First-principles data

PBEsol gives trigonal AgBa₂ in #164 a formation energy of -0.09 eV/atom.
r²SCAN+U+rVV10 predicts that K2FeBr4 in P-1 has a formation energy of -1.48 eV/atom.